Calculated properties

[the study of adsorption in the RPA (on RPBE's orbitals and structures)] Sc2NbAlB8 (space group P6/mmm, #191), (0001) surface: energy of CO on one atom less that at its best other site, in the RPA = -0.25 eV